Simulation summary

At the r²SCAN+rVV10 level, the (110) surface of AgGaSi2P4 (Pc) shows an E$_{surf}$ of 0.9 J/m2.

According to r²SCAN + SOC, Cs2 Hg1 Te1 (Fm$\bar{3}$m, cubic) has a r2SCAN gap with SOC of 1.88 eV.

According to r2SCAN meta-GGA, CaBe2Ge2-type SrPd$_{2}$Sb$_{2}$ has a formation energy from the elements of -0.8 eV/atom.

At the r2SCAN meta-GGA level, La1 Rh4 Sr1(111) (F$\bar{4}$3m, cubic) (terminated by a half-occupied layer of Rh, with Sr beneath and, on the other side, terminated by a half-occupied layer of Rh, with La beneath) shows an avg. surface energy γ$_{s}$ of 1.38 J/m2 and a half the trace of the mean surface stress tensor (tensile positive) of 2.9 N/m.

At the r²SCAN + SOC level, free carriers (electrons) in cubic TiP$_{2}$O$_{7}$ (Pa$\bar{3}$, cubic) shows a maximum PF/τ at 300 K of 12 ×10¹⁰ W/(m K² s), a maximum PF/τ at 600 K of 17 ×10¹⁰ W/(m K² s) and a maximum PF/τ at 900 K of 17 ×10¹⁰ W/(m K² s).

At the r2SCAN meta-GGA level, Au4 In2 Y3 (Amm2, orthorhombic) shows a N_4d(E$_{F}$) of Y in states/(eV·Y atom) of 0.87, a N_5d(E$_{F}$) of Au in states/(eV·Au atom) of 0.070, a N_5s(E$_{F}$) of In in states/(eV·In atom) of 0.042 and a N_5p(E$_{F}$) of In in states/(eV·In atom) of 0.62.

According to GGA-PBEsol, MgCd2Zn2O5 (Imm2) has a frequency of the lowest Γ-point optical mode (negative values denote imaginary frequencies) of 50.26 cm-1, a lattice thermal conductivity at 300 K, averaged over x, y and z of 12.60 W/m-K and a Tr(κ$_{L}$)/3 at 300 K with zero isotopic mass variance of 13.25 W/m-K.

According to Boltzmann equation in the hybrid HSE06, Fe1 O7 Sb1 Y2 (Imma, orthorhombic) (temperature: 300) (remark: without scattering by spins) has an average lattice thermal conductivity at 300 K from the Boltzmann transport equation (HSE06) of 2.01 W/m-K, a κ$_{L}$ along the lowest-κ direction at 300 K (HSE06, BTE) of 1.85 W/m-K and a lattice thermal conductivity anisotropy ratio κ$_{max}$/κ$_{min}$ at 300 K (BTE, HSE06) of 1.23.

According to r2SCAN meta-GGA, Fe1 Nb2 Pd1(110) (P4/mmm, tetragonal) (4.0 Å film) has a mean nearest-neighbour (NN) spacing of 2.462 Å, a separation of the film's two opposite outermost atomic planes of 1.964 Å and a minimum interatomic distance of 2.406 Å.

At the r²SCAN+U level, Br6 In1 Pu1 Rb2 (P2$_{1}$/c, monoclinic) shows a Pu magnetic moment of 4.81 μB.

At the r2SCAN meta-GGA level, F21 Rb5 Zr4 (P2$_{1}$, monoclinic) shows a 4p orbital population per Rb atom (occupied states) of 6.0, a Rb 4p-band center vs. VBM (occupied states) of -6.55 eV, a 4d orbital population per Zr atom (occupied states) of 1.5, a Zr 4d-band center vs. VBM (occupied states) of -2.73 eV, a 2p orbital population per F atom (occupied states) of 5.6 and a F 2p-band center vs. VBM (occupied states) of -1.59 eV.

According to r2SCAN meta-GGA, As1 Mn1 Ni1 (P$\bar{6}$2m, hexagonal) has a 4p orbital population per As atom (occupied states) of 4.1 and a normalized first moment of the occupied As 4p projected density of states about E$_{F}$ of -4.83 eV.